Na2CaCeSe4 (space group P2/m); r2SCAN+rVV10 shifted to the HSE06 gap; theoretical E_onset − E_g: 0.40 eV; lowest photon energy with direct absorption coefficient α_dir ≥ 10 μm⁻¹: 2.58 eV; coefficient of direct absorption for 589 nm light: 0.51 per μm; ideal PCE at 0.5 μm absorber thickness (direct transitions only): 16.1 %
LiNb3Rh4Bi4 (space group I-42m); r2SCAN shifted to the HSE06 gap; theoretical E_onset − E_g: 0.58 eV; lowest photon energy with direct absorption coefficient α_dir ≥ 10 μm⁻¹: 1.94 eV; coefficient of direct absorption for 589 nm light: 34 per μm; ideal PCE at 0.5 μm absorber thickness (direct transitions only): 16.7 %
BaGa2UCl8 (space group Pmmm); r2SCAN+rVV10 shifted to the HSE06 gap; theoretical E_onset − E_g: 0.10 eV; lowest photon energy with direct absorption coefficient α_dir ≥ 10 μm⁻¹: 4.82 eV; coefficient of direct absorption for 589 nm light: 0.34 per μm; ideal PCE at 0.5 μm absorber thickness (direct transitions only): 16.6 %
Sr5NpN5 (space group C2); r2SCAN shifted to the HSE06 gap; theoretical E_onset − E_g: 0.04 eV; lowest photon energy with direct absorption coefficient α_dir ≥ 10 μm⁻¹: 1.64 eV; coefficient of direct absorption for 589 nm light: 6.1 per μm; ideal PCE at 0.5 μm absorber thickness (direct transitions only): 30.1 %
NaTlReBr6 (space group P-31c); r2SCAN+rVV10 shifted to the HSE06 gap; theoretical E_onset − E_g: 0.04 eV; lowest photon energy with direct absorption coefficient α_dir ≥ 10 μm⁻¹: 2.67 eV; coefficient of direct absorption for 589 nm light: 0.00 per μm; ideal PCE at 0.5 μm absorber thickness (direct transitions only): 12.6 %
Cs2Rb2BeSb2 (space group R-3m); r2SCAN+rVV10 shifted to the HSE06 gap; theoretical E_onset − E_g: 0.58 eV; lowest photon energy with direct absorption coefficient α_dir ≥ 10 μm⁻¹: 2.35 eV; coefficient of direct absorption for 589 nm light: 1.0 per μm; ideal PCE at 0.5 μm absorber thickness (direct transitions only): 15.2 %
Na3Cd2NpS6 (space group C2/m); r2SCAN shifted to the HSE06 gap; theoretical E_onset − E_g: 0.15 eV; lowest photon energy with direct absorption coefficient α_dir ≥ 10 μm⁻¹: 1.96 eV; coefficient of direct absorption for 589 nm light: 13 per μm; ideal PCE at 0.5 μm absorber thickness (direct transitions only): 26.3 %
BeAsBr (space group Cmcm); r2SCAN+rVV10 shifted to the HSE06 gap; theoretical E_onset − E_g: 1.61 eV; lowest photon energy with direct absorption coefficient α_dir ≥ 10 μm⁻¹: 4.34 eV; coefficient of direct absorption for 589 nm light: 0.00 per μm; ideal PCE at 0.5 μm absorber thickness (direct transitions only): 2.3 %
Mg4GeSi (space group R-3m); r2SCAN shifted to the HSE06 gap; theoretical E_onset − E_g: 1.68 eV; lowest photon energy with direct absorption coefficient α_dir ≥ 10 μm⁻¹: 2.56 eV; coefficient of direct absorption for 589 nm light: 0.84 per μm; ideal PCE at 0.5 μm absorber thickness (direct transitions only): 3.5 %
C10H4N2S6 (space group P-1); r2SCAN+rVV10 shifted to the HSE06 gap; theoretical E_onset − E_g: 0.00 eV; lowest photon energy with direct absorption coefficient α_dir ≥ 10 μm⁻¹: 3.28 eV; coefficient of direct absorption for 589 nm light: 1.7 per μm; ideal PCE at 0.5 μm absorber thickness (direct transitions only): 27.8 %
Li2Cr2PaO7 (space group Cm); r2SCAN+U shifted to the HSE06 gap; theoretical E_onset − E_g: 0.16 eV; lowest photon energy with direct absorption coefficient α_dir ≥ 10 μm⁻¹: 2.36 eV; coefficient of direct absorption for 589 nm light: 0.16 per μm; ideal PCE at 0.5 μm absorber thickness (direct transitions only): 14.8 %
Cs2NaSb (space group P63/mmc); r2SCAN+rVV10 shifted to the HSE06 gap; theoretical E_onset − E_g: 0.30 eV; lowest photon energy with direct absorption coefficient α_dir ≥ 10 μm⁻¹: 1.85 eV; coefficient of direct absorption for 589 nm light: 27 per μm; ideal PCE at 0.5 μm absorber thickness (direct transitions only): 23.9 %
Co2MnTi3(PO4)6 (space group P1); r2SCAN+U shifted to the HSE06 gap; theoretical E_onset − E_g: 0.16 eV; lowest photon energy with direct absorption coefficient α_dir ≥ 10 μm⁻¹: 2.84 eV; coefficient of direct absorption for 589 nm light: 0.00 per μm; ideal PCE at 0.5 μm absorber thickness (direct transitions only): 8.7 %
PdSiS (space group Pca21); r2SCAN shifted to the HSE06 gap; theoretical E_onset − E_g: 0.43 eV; lowest photon energy with direct absorption coefficient α_dir ≥ 10 μm⁻¹: 1.48 eV; coefficient of direct absorption for 589 nm light: 24 per μm; ideal PCE at 0.5 μm absorber thickness (direct transitions only): 18.5 %
NaC2O3N2H3 (space group P21/m); r2SCAN shifted to the HSE06 gap; theoretical E_onset − E_g: 0.00 eV; lowest photon energy with direct absorption coefficient α_dir ≥ 10 μm⁻¹: 3.21 eV; coefficient of direct absorption for 589 nm light: 0.00 per μm; ideal PCE at 0.5 μm absorber thickness (direct transitions only): 3.1 %
Cs2Ce2PaS6 (space group C2/m); r2SCAN+rVV10 shifted to the HSE06 gap; theoretical E_onset − E_g: 0.03 eV; lowest photon energy with direct absorption coefficient α_dir ≥ 10 μm⁻¹: 4.69 eV; coefficient of direct absorption for 589 nm light: 6.0 per μm; ideal PCE at 0.5 μm absorber thickness (direct transitions only): 21.3 %
MgCdSe2 (space group R3m); r2SCAN+rVV10 shifted to the HSE06 gap; theoretical E_onset − E_g: 0.04 eV; lowest photon energy with direct absorption coefficient α_dir ≥ 10 μm⁻¹: 3.49 eV; coefficient of direct absorption for 589 nm light: 0.00 per μm; ideal PCE at 0.5 μm absorber thickness (direct transitions only): 14.9 %
RhSF (space group P3m1); r2SCAN+rVV10 shifted to the HSE06 gap; theoretical E_onset − E_g: 1.00 eV; lowest photon energy with direct absorption coefficient α_dir ≥ 10 μm⁻¹: 3.19 eV; coefficient of direct absorption for 589 nm light: 0.00 per μm; ideal PCE at 0.5 μm absorber thickness (direct transitions only): 2.5 %
CsBaRhO3 (space group C2/m); r2SCAN shifted to the HSE06 gap; theoretical E_onset − E_g: 0.74 eV; lowest photon energy with direct absorption coefficient α_dir ≥ 10 μm⁻¹: 2.93 eV; coefficient of direct absorption for 589 nm light: 0.30 per μm; ideal PCE at 0.5 μm absorber thickness (direct transitions only): 11.3 %
Bi12FeO20 (space group I222); r2SCAN+U shifted to the HSE06 gap; theoretical E_onset − E_g: 0.14 eV; lowest photon energy with direct absorption coefficient α_dir ≥ 10 μm⁻¹: 4.33 eV; coefficient of direct absorption for 589 nm light: 0.23 per μm; ideal PCE at 0.5 μm absorber thickness (direct transitions only): 16.5 %
NaBa3MoO6 (space group C2/c); r2SCAN+U shifted to the HSE06 gap; theoretical E_onset − E_g: 0.29 eV; lowest photon energy with direct absorption coefficient α_dir ≥ 10 μm⁻¹: 3.78 eV; coefficient of direct absorption for 589 nm light: 3.0 per μm; ideal PCE at 0.5 μm absorber thickness (direct transitions only): 11.8 %
Ba3ScBi3 (space group P21/c); r2SCAN+rVV10 shifted to the HSE06 gap; theoretical E_onset − E_g: 0.05 eV; lowest photon energy with direct absorption coefficient α_dir ≥ 10 μm⁻¹: 1.67 eV; coefficient of direct absorption for 589 nm light: 18 per μm; ideal PCE at 0.5 μm absorber thickness (direct transitions only): 30.3 %
Li3Np2PuSe6 (space group C2/m); r2SCAN shifted to the HSE06 gap; theoretical E_onset − E_g: 0.38 eV; lowest photon energy with direct absorption coefficient α_dir ≥ 10 μm⁻¹: 1.80 eV; coefficient of direct absorption for 589 nm light: 15 per μm; ideal PCE at 0.5 μm absorber thickness (direct transitions only): 21.8 %
C12H11N3O2 (space group P-1); r2SCAN+rVV10 shifted to the HSE06 gap; theoretical E_onset − E_g: 0.02 eV; lowest photon energy with direct absorption coefficient α_dir ≥ 10 μm⁻¹: 3.79 eV; coefficient of direct absorption for 589 nm light: 0.00 per μm; ideal PCE at 0.5 μm absorber thickness (direct transitions only): 0.7 %
Cu2Cr2O7 (space group Fdd2); r2SCAN+U shifted to the HSE06 gap; theoretical E_onset − E_g: 0.18 eV; lowest photon energy with direct absorption coefficient α_dir ≥ 10 μm⁻¹: 2.24 eV; coefficient of direct absorption for 589 nm light: 0.00 per μm; ideal PCE at 0.5 μm absorber thickness (direct transitions only): 16.0 %
Na3In3SnS8 (space group R-3m); r2SCAN shifted to the HSE06 gap; theoretical E_onset − E_g: 0.74 eV; lowest photon energy with direct absorption coefficient α_dir ≥ 10 μm⁻¹: 4.02 eV; coefficient of direct absorption for 589 nm light: 0.00 per μm; ideal PCE at 0.5 μm absorber thickness (direct transitions only): 3.3 %
CaRuF5 (space group C2/c); r2SCAN shifted to the HSE06 gap; theoretical E_onset − E_g: 0.02 eV; lowest photon energy with direct absorption coefficient α_dir ≥ 10 μm⁻¹: 4.10 eV; coefficient of direct absorption for 589 nm light: 0.00 per μm; ideal PCE at 0.5 μm absorber thickness (direct transitions only): 3.7 %
KSn2VBr8 (space group P-1); r2SCAN+U+rVV10 shifted to the HSE06 gap; theoretical E_onset − E_g: 0.05 eV; lowest photon energy with direct absorption coefficient α_dir ≥ 10 μm⁻¹: 4.06 eV; coefficient of direct absorption for 589 nm light: 0.00 per μm; ideal PCE at 0.5 μm absorber thickness (direct transitions only): 15.4 %
SrBi3O4I3 (space group I4mm); r2SCAN+rVV10 shifted to the HSE06 gap; theoretical E_onset − E_g: 1.46 eV; lowest photon energy with direct absorption coefficient α_dir ≥ 10 μm⁻¹: 2.96 eV; coefficient of direct absorption for 589 nm light: 0.61 per μm; ideal PCE at 0.5 μm absorber thickness (direct transitions only): 5.9 %
Cs2ZnSn (space group Cmcm); r2SCAN shifted to the HSE06 gap; theoretical E_onset − E_g: 0.07 eV; lowest photon energy with direct absorption coefficient α_dir ≥ 10 μm⁻¹: 1.49 eV; coefficient of direct absorption for 589 nm light: 45 per μm; ideal PCE at 0.5 μm absorber thickness (direct transitions only): 29.6 %
Li2PtS2 (space group Immm); r2SCAN shifted to the HSE06 gap; theoretical E_onset − E_g: 1.06 eV; lowest photon energy with direct absorption coefficient α_dir ≥ 10 μm⁻¹: 2.95 eV; coefficient of direct absorption for 589 nm light: 0.00 per μm; ideal PCE at 0.5 μm absorber thickness (direct transitions only): 6.0 %
LiBa3RuIrO9 (space group P63mc); r2SCAN shifted to the HSE06 gap; theoretical E_onset − E_g: 0.14 eV; lowest photon energy with direct absorption coefficient α_dir ≥ 10 μm⁻¹: 1.97 eV; ideal PCE at 0.5 μm absorber thickness (direct transitions only): 22.9 %